Formula & Space group & Case & Functional & Result \\
\hline
Y$_3$GaS$_6$ & Cmc2$_1$, no. 36 & at 300 K & DFT (r2SCAN) & lattice thermal conductivity 3.5 W/(m K); isotopically pure lattice thermal conductivity 3.5 W/(m K); lattice thermal conductivity in 100 nm grains 2.2 W/(m K); lattice thermal diffusivity 2.1 mm²/s; isochoric heat capacity 1.65 MJ/(m³ K); heat capacity weighted anharmonic linewidth percent of frequency 1.5 \\
ZnInF6 & R-3 & at 300 K & DFT (r2SCAN) & lattice thermal conductivity (a) 3.6 W/(m K); lattice thermal conductivity (b) 3.6 W/(m K); lattice thermal conductivity (c) 5.4 W/(m K) \\